| Formula | Symmetry | Theory | Result |
|---|---|---|---|
| barium monoferrite (BaFe2S4) | I4/m | DFT-r2SCAN | volume of the conventional unit cell 321.4 Å³; number of formula units Z 2; volume per atom 22.96 Å³ |
| cubic Ga1 Hf1 Mg1 Rh1 | F-43m, #216 | revTPSS | volume of the conventional unit cell 263.4 Å³; number of formula units Z 4; volume per atom 16.46 Å³ |
| monoclinic Cl1 La4 O4 P1 | C2/m, #12 | DFT-PBE | volume of the conventional unit cell (Z = 2) 415.7 Å³ |
| hexagonal B4 Cr21 Tm5 | P6/mmm, #191 | DFT-PBE | volume of the conventional unit cell (Z = 1) 405.9 Å³ |